Simulation summary

With r2SCAN+rVV10, we obtain for Sr4PdAu [C2/c] a hull distance of 69 meV per atom, a cohesive energy of the solid of 3.10 eV/atom, a DOS(EF) of 0.69 per eV per atom, a band value of the electronic specific heat coefficient of 9.78 mJ/(mol K²), a ρ of 4.58 g/cm3 and an E_form (SOC) of -0.425 eV/atom.
With r2SCAN, we obtain for MnPd6Pt2 [C2/m] a hull distance of 25 meV per atom, a cohesive energy of the solid of 4.54 eV/atom, a DOS(EF) of 1.39 per eV per atom, a band value of the electronic specific heat coefficient of 29.43 mJ/(mol K²), a ρ of 13.38 g/cm3 and an E_form (SOC) of -0.188 eV/atom.
Calculations on NaBiRhO4 [Imma] with r2SCAN yield a hull distance of 97 meV per atom, a cohesive energy of the solid of 4.07 eV/atom, a DOS(EF) of 0.27 per eV per atom, a band value of the electronic specific heat coefficient of 4.48 mJ/(mol K²), a ρ of 6.65 g/cm3 and an E_form (SOC) of -1.124 eV/atom.
Calculations on NbPd4Pt2 [P1] with r2SCAN yield a hull distance of 95 meV per atom, a cohesive energy of the solid of 5.21 eV/atom, a DOS(EF) of 0.60 per eV per atom, a band value of the electronic specific heat coefficient of 9.87 mJ/(mol K²), a ρ of 13.99 g/cm3 and an E_form (SOC) of -0.317 eV/atom.
Calculations on Fr3Os2O8 [R-3m] with r2SCAN yield a hull distance of 0.0 meV per atom, a DOS(EF) of 0.66 per eV per atom, a band value of the electronic specific heat coefficient of 20.2 mJ/(mol K²), a ρ of 6.64 g/cm3 and an E_form (SOC) of -1.449 eV/atom.
Calculations on BaMgPtGe2 [I-4m2] with r2SCAN yield a hull distance of 87 meV per atom, a cohesive energy of the solid of 4.10 eV/atom, a DOS(EF) of 0.35 per eV per atom, a band value of the electronic specific heat coefficient of 4.15 mJ/(mol K²), a ρ of 7.52 g/cm3 and an E_form (SOC) of -0.647 eV/atom.
Calculations on Y3PdZn2 [P4/mmm] with r2SCAN yield a hull distance of 2 meV per atom, a cohesive energy of the solid of 3.80 eV/atom, a DOS(EF) of 0.62 per eV per atom, a band value of the electronic specific heat coefficient of 8.76 mJ/(mol K²) and a ρ of 6.30 g/cm3.
Calculations on V2MoGe6 [C222] with r2SCAN yield a hull distance of 88 meV per atom, a cohesive energy of the solid of 4.36 eV/atom, a DOS(EF) of 0.28 per eV per atom, a band value of the electronic specific heat coefficient of 6.03 mJ/(mol K²) and a ρ of 7.94 g/cm3.